## V4CuGa (space group Cmmm, #65)
HISS results
unit cell volume (Z = 2): 158.7 Å³

## LaYC4 (space group Cmmm, #65)
DFT-r2SCAN results
unit cell volume: 187.6 Å³
number of formula units Z: 2

## YInS2 (space group R-3m, #166)
MACE-MPA-0 (machine-learned potential) results
unit-cell volume (hexagonal axes, Z = 3): 316.5 Å³
volume per atom: 26.38 Å³

## Zr5Co2Pt (space group I4/mcm, #140)
DFT-r2SCAN results
volume of the unit cell (32 atoms): 592.0 Å³

## In3AlN3As (space group P3m1)
SevenNet-l3i5 (machine-learned potential) results
remark: doubtful: it relaxed to a cell whose proportions differ from the given one's by over 8%
cell volume V: 133.5 Å³
number of atoms in the cell: 8

## Cu2ZnGeS2TeSe (space group P1, #1)
DFT-HSE06 results
volume of the conventional unit cell: 173.0 Å³
number of formula units Z: 1

## MnHf4(PO4)6 (space group R-3, #148)
r²SCAN+U results
conventional cell volume (hexagonal axes, Z = 3): 1476 Å³

## Cd3Ir2Ag (space group P4/mmm, #123)
r²SCAN-L results
unit cell volume: 105.7 Å³
number of formula units Z: 1

## Be3ZnSe3Te (space group Pm, #6)
DFT-r2SCAN results
unit-cell volume (8 atoms): 159.5 Å³

## beta-LiPb
DFT-PBE results
unit-cell volume (Z = 1): 45.74 Å³
volume per atom: 22.87 Å³

## BeTe (space group P42/mnm)
r²SCAN+rVV10 results
cell volume (Z = 4): 187.9 Å³

## Cu3InGa2Te6 (space group Cm, #8)
DFT-PBEsol results
unit cell volume (24 atoms): 665.2 Å³

## Sr5Ca3Mn3Ti5O24 (space group P1, #1)
r²SCAN+U results
unit cell volume: 452.8 Å³
number of atoms in the cell: 40

## Sn2ZnH6 (space group I4/mmm, #139)
DFT-PBEsol results
cell volume: 190.5 Å³
number of atoms in the cell: 18
volume per atom: 10.58 Å³

## Y3As2Te (space group Immm, #71)
r²SCAN+rVV10 results
unit cell volume (Z = 2): 310.7 Å³
volume per atom: 25.89 Å³

## cubic perovskite lanthanum titanium trioxide
SevenNet-0 (machine-learned potential) results
volume of the conventional unit cell: 62.01 Å³
number of formula units Z: 1